DFT results

r²SCAN predicts that Ca₃Hf₂N₆Zr in C2/m (at 300 K) has a lattice thermal conductivity of 9.5 W/(m K), an isotopically pure lattice thermal conductivity of 9.6 W/(m K), a lattice thermal conductivity in 100 nm grains of 6.0 W/(m K), a lattice thermal diffusivity of 3.8 mm²/s, an isochoric heat capacity of 2.51 MJ/(m³ K) and a heat capacity weighted anharmonic linewidth percent of frequency of 2.2.
r²SCAN+rVV10 predicts that K2PdAs2 in Cmcm (at 300 K) has a lattice thermal conductivity of 0.93 W/(m K), an isotopically pure lattice thermal conductivity of 0.93 W/(m K), a lattice thermal conductivity in 100 nm grains of 0.71 W/(m K), a lattice thermal diffusivity of 0.64 mm²/s, an isochoric heat capacity of 1.46 MJ/(m³ K) and a heat capacity weighted anharmonic linewidth percent of frequency of 4.3.
r²SCAN predicts that Ba2PtHfO6 in Fm-3m (at 300 K) has a lattice thermal conductivity of 8.9 W/(m K), an isotopically pure lattice thermal conductivity of 9.0 W/(m K), a lattice thermal conductivity in 100 nm grains of 6.0 W/(m K), a lattice thermal diffusivity of 3.6 mm²/s, an isochoric heat capacity of 2.45 MJ/(m³ K) and a heat capacity weighted anharmonic linewidth percent of frequency of 1.4.
r²SCAN gives Chevrel phase CeMo₆S₈ (at 600 K) (remark: metallic, and in good metals electrons carry most of the heat; the lattice part leaves out scattering by electrons, so may be too high) a lattice thermal conductivity (a) of 1.5 W/(m K), a lattice thermal conductivity (b) of 1.5 W/(m K) and a lattice thermal conductivity (c) of 2.1 W/(m K).
r²SCAN predicts that monoclinic MgO₄W (at 300 K) has a lattice thermal conductivity of 7.5 W/(m K), an isotopically pure lattice thermal conductivity of 7.6 W/(m K), a lattice thermal conductivity in 100 nm grains of 5.3 W/(m K), a lattice thermal diffusivity of 2.7 mm²/s, an isochoric heat capacity of 2.73 MJ/(m³ K) and a heat capacity weighted anharmonic linewidth percent of frequency of 1.6.
r²SCAN predicts that CaF₄Mg in C2/c (at 600 K) has a lattice thermal conductivity of 2.5 W/(m K), an isotopically pure lattice thermal conductivity of 2.5 W/(m K), a lattice thermal conductivity in 100 nm grains of 2.3 W/(m K), a lattice thermal diffusivity of 0.77 mm²/s, an isochoric heat capacity of 3.23 MJ/(m³ K) and a heat capacity weighted anharmonic linewidth percent of frequency of 7.3.
r²SCAN+rVV10 predicts that AgAl₂CuTe₄ in I-4 (at 300 K) has a lattice thermal conductivity of 3.9 W/(m K), an isotopically pure lattice thermal conductivity of 3.9 W/(m K), a lattice thermal conductivity in 100 nm grains of 1.9 W/(m K), a lattice thermal diffusivity of 2.8 mm²/s, an isochoric heat capacity of 1.37 MJ/(m³ K) and a heat capacity weighted anharmonic linewidth percent of frequency of 1.6.
r²SCAN gives Lu₆O₁₂W in R-3 (at 600 K) a lattice thermal conductivity (a) of 2.1 W/(m K), a lattice thermal conductivity (b) of 2.1 W/(m K) and a lattice thermal conductivity (c) of 2.6 W/(m K).